DFT results

- Tl2FeAlO4 (space group I-4): r2SCAN+rVV10 unit-cell volume (Z = 2) 249.9 Å³, volume per atom 15.62 Å³